Simulation summary

| Crystal | Symmetry | Case | Functional | Remark | Result | expt. |
|---|---|---|---|---|---|---|
| La₄SiSe₂S | P2/m | - | DFT-r2SCAN | - | energy of the highest-frequency phonon mode 34 meV | - |
| non-crystalline 60SiO₂·40ZnO | - | - | DFT-r2SCAN | a learned potential made the glass | static k value 6.326 | - |
| (102)-oriented Cu₂InAlSe₄ surface | I4̄ | terminated by Se over Cu₂InAlSe₂, from the bulk band edges | DFT-HSE06 | - | surface EA 4.4 eV | - |
| Al₂O₃ | Cmc2₁ | temperature: 300 | DFT-r2SCAN | - | κL along the highest-κ direction at 300 K (r2SCAN, BTE) 36.61 W/mK; average lattice thermal conductivity κL at 300 K without isotope scattering (Boltzmann transport equation, r2SCAN) 31.29 W/mK; fractional four-phonon contribution to the inverse lifetime of heat-carrying phonons at 300 K from Boltzmann transport theory at the r2SCAN level 13.0 %; thermal-conductivity-weighted median phonon mean free path at 300 K from r2SCAN BTE calculations 74.4 nm; a-axis lattice thermal conductivity at 300 K (r2SCAN, phonon BTE) 24.03 W/mK; b-axis κl at T = 300 K obtained by solving the BTE with the r²SCAN functional 33.08 W/mK | Al2O3 (corundum, R-3c): thermal conductivity 0.3 W/(cm K) (in the basal plane, 298 K) |
| NbMnCo2 | Fm-3m | - | DFT-r2SCAN | - | interband contribution to ε2 at 0.5 eV 48; interband contribution to ε2 at 0.75 eV 28; interband contribution to ε2 at 1 eV 14; interband contribution to ε2 at 1.25 eV 11; interband contribution to ε2 at 1.5 eV 16; interband contribution to ε2 at 2 eV 21 | - |
| CaMg12Zn5 | Immm | - | DFT-r2SCAN | - | Ca 3d projected DOS at the Fermi level (states/eV per Ca atom) 1.06; Zn 3d projected DOS at the Fermi level (states/eV per Zn atom) 0.005 | - |
| MgIn₅Ga | P4/mmm | - | DFT-r2SCAN | - | hyperbolic bandwidth 0.00 eV; interband ε2 averaged over 800–2500 nm 75 | - |
| Na2SnTeO6 | R3 | -1% uniaxial strain along [0001] | MGGAC | - | calculated minimum direct band gap 3.902 eV | - |
| Hf6Zr2Fe | P-62m | - | DFT-r2SCAN | - | average Bader volume of Hf 20.1 Å^3; average Bader volume of Zr 24.8 Å^3; average Bader volume of Fe 21.1 Å^3 | - |
| Pd₂Pt₈Zn | C2/m | - | DFT-r2SCAN | - | ρλ along the worst axis 13.2 ×10⁻¹⁶ Ω m² | - |
| Au₉In₃Bi₂Sb | R3 | under 2 GPa | DFT-r2SCAN | - | volumetric strain -2.458 % | - |
| TaNb5W4Al2 | I4mm | - | PET-OMat-S (machine-learned potential) | - | lowest Γ-point phonon frequency excluding acoustic modes (imaginary reported as negative) 83.79 cm^-1 | - |